Task: estimate the r²SCAN result for La2PtCuZn4 (space group Amm2).
Answer: volume of the unit cell (Z = 2) 311.8 Å³ and volume per atom 19.49 Å³

Q: What does r2SCAN0 give for LaTaO4 (space group P2/c)?
A: The unit cell volume (12 atoms) is 163.7 Å³ and the volume per atom is 13.64 Å³.

Task: estimate the r2SCAN+U result for rhombohedral AlBi2CoO6 (space group R3, rhombohedral).
Answer: cell volume (hexagonal axes, Z = 3) 331.8 Å³

Q: What does r²SCAN give for monoclinic NRhRuY4Zr (space group Cc, monoclinic)?
A: The cell volume V is 684.5 Å³, the number of atoms in the cell is 32 and the volume per atom is 21.39 Å³.

Task: estimate the vdW-DF3-opt2 result for trigonal Cl3N2Nd4 (space group P-3m1, trigonal).
Answer: cell volume 192.4 Å³, number of formula units Z 1 and volume per atom 21.38 Å³

Q: What does HSE give for orthorhombic Bi2O5Sr2 (space group Pnma, orthorhombic)?
A: The cell volume (36 atoms) is 690.5 Å³.

Q: What does PET-OMat-S (machine-learned potential) give for trigonal PbSe3Sn2 (space group P-3m1, trigonal)?
A: The unit-cell volume (6 atoms) is 171.1 Å³.

Q: What does SCAN+rVV10 give for monoclinic AgLiLu2Te4 (space group P2/m, monoclinic)?
A: The conventional cell volume (Z = 1) is 217.3 Å³.

Task: estimate the SevenNet-0 (machine-learned potential) result for PbFCl-type BrFSr.
Answer: unit-cell volume (Z = 2) 136.1 Å³

Q: What does GGA-PBE give for orthorhombic Ni2PtRuSi4Zr2 (space group C222, orthorhombic)?
A: The volume of the conventional unit cell (Z = 2) is 297.4 Å³.

Task: estimate the r²SCAN result for CaYCo2Si (space group Imm2).
Answer: unit cell volume (Z = 2) 179.9 Å³ and volume per atom 17.99 Å³

Task: estimate the r²SCAN result for trigonal MgNpO6Pb (space group P-31c, trigonal).
Answer: cell volume V (18 atoms) 230.2 Å³